First-principles data

* NbMoO₂F₆ (C2): r²SCAN+U+rVV10 net magnetic moment 0.00 μB per formula unit
* NbNiSi (Pnma): r²SCAN+rVV10 magnetic moment 0.00 μB/formula unit
* CsErO₂ (R3̄m): TASK (remark: another spin order may be lower) total spin moment 3.0 μB/formula unit
* LiLaPbSi (Cmcm): r2SCAN total spin moment 0.00 μB/formula unit